DFT results

Within r2SCAN, TaFeCo in Imma is found to have a density of 12.5 g/cm3. Within r2SCAN with spin–orbit coupling, negative charge carriers (e⁻) in Al₂Ca₅Sb₆ in Pbam, No. 55 (remark: The undoped crystal's own electrons and holes change the coefficient by 10 μV/K or more up to 10¹⁹ per cm³ at 600 K and up to 10²⁰ at 900 K, and the second set's often at heavier doping and lower temperature too. Those values, of which some even have their sign reversed, hang on the gap, and on giving electrons and holes the same relaxation time. r2SCAN usually makes a gap too narrow. HSE06 gives these bands a gap of 0.55 eV) is found to have a Seebeck coefficient at 600 K and a carrier concentration of 1e+18 cm⁻³ of -55 μV K⁻¹, a Seebeck coefficient at 600 K and a carrier concentration of 1e+19 cm⁻³ of -276 μV K⁻¹, a Seebeck coefficient at 600 K and a carrier concentration of 1e+20 cm⁻³ of -165 μV K⁻¹ and a Seebeck coefficient at 600 K and a carrier concentration of 1e+21 cm⁻³ of -31 μV K⁻¹. Within PBEsol, Fr2AgYBr2Cl4 in I4/mmm is found to have a m_e* of 0.32 mₑ. Ga₄Co₃Mn in P4/mmm, No. 123 was studied in WC, where its magnetic moment per atom equals 0.30 μB per atom. Within r2SCAN+rVV10, orthorhombic Rb₂P₃(001)/monoclinic ZrO₂(111̄) is found to have an interface separation energy of 0.24 J m-2, a closest atomic contact across the interface of 2.85 Å and an interfacial dipole energy of -1.51 eV. Within r2SCAN+rVV10, RbGeSbBr6 in P312 is found to have a ΔE_hull of 50 meV/atom, an E_coh of 2.75 eV/atom, a density of 3.84 g/cm3 and a formation energy with SOC of -0.900 eV/atom. Co3OsIr2 in P-62m was studied in r2SCAN, where its maximum on-site magnetic moment equals 1.92 μ_B, its magnetic polarization J equals 0.00 T, its modulus of the electron spin polarization P(E_F) equals 0.00 % and its ferromagnetic stabilization energy relative to the lowest competing magnetic order equals -53.8 meV per magnetic atom. ordered In₀.₇₅Al₀.₂₅Sb₀.₅As₀.₅ in C2, No. 5 was studied in PBEsol, where its wavenumber of the lowest-lying optical phonon at the Brillouin zone centre (negative if imaginary) equals 45.88 cm^-1. Within r2SCAN+U, Ba2BiCoO5 in Cmc21 is found to have a maximum spin moment within an atomic sphere of 2.75 μ_B and a min E(other magnetic orders) − min E(altermagnetic orders) of -52 meV per magnetic atom. Within r2SCAN+rVV10, a neutral S vacancy in Sb4Se3S3 in P21/m (site 2e at 0.38 0.25 0.05, S-rich) is found to have an energy of formation of 1.59 eV. Zr₅Ge₃Si in P6₃/mcm, No. 193 was studied in r2SCAN, where its ω_p equals 3.11 eV, its root-mean-square Fermi velocity equals 4.00 ×10⁵ m/s, its resistivity–mean free path product (ρλ) equals 21.6 ×10⁻¹⁶ Ω m², its min. plasma freq. equals 2.32 eV, its ħω_p (max) equals 4.28 eV and its ρ × λ (best axis) equals 12.7 ×10⁻¹⁶ Ω m². Within r2SCAN+U+rVV10, Fe₂PbCl₆ in C2/c, No. 15 is found to have a ΔE_f of -1.17 eV/atom.